1. Na2MnSbCl (space group P4/nmm): r²SCAN+rVV10 minimum CB to CB+1 separation ΔE_min around the CBM 0.00 eV, minimum splitting between the top two valence bands near the VBM 0.00 eV, splitting between the spin-up and spin-down conduction band minima 0.00 eV, splitting between the spin-up and spin-down valence band maxima 0.00 eV